Calculated properties

r2SCAN+rVV10 run on Ni3Si (Pm-3m) finished: work of adhesion to Cu(111) by r2SCAN+rVV10 = 3.98 J/m²